{"formula": "cobalt sulfarsenide (CoAsS)", "sg": "P2₁3", "case": "(221) slab, non-spin-polarized", "xc": "r2SCAN+rVV10", "remark": "may be polar", "E_surf [J/m2]": 1.8}
{"formula": "Cu15Si4", "sg": "I-43d", "xc": "DFT (r2SCAN)", "plasma energy ħω_p [eV]": 4.16, "rms band velocity at the Fermi level [×10⁵ m/s]": 6.25, "product of resistivity and mean free path [×10⁻¹⁶ Ω m²]": 19.0}
{"formula": "CeBa₃Se₇", "sg": "Imm2", "xc": "r2SCAN+SOC", "valence-band spin splitting [meV]": 67, "conduction-band spin splitting Δc [meV]": 82}
{"formula": "TaRuCo", "sg": "P63/mmc", "case": "at 6 GPa", "xc": "DFT (PBEsol)", "calculated VBM–CBM gap [eV]": 0.0}